Compound & Space group & System & Functional & Mean isomer shift δ with respect to CaSnO3 or SnO2 [mm/s] \\
\hline
Ba3Ru2Sn7 & Cmmm, orthorhombic & 119Sn Mössbauer parameters & r2SCAN meta-GGA & 2.22 \\
ZrRu4Sn3 & I4/mmm, tetragonal & 119Sn Mössbauer parameters & r2SCAN meta-GGA & 1.27 \\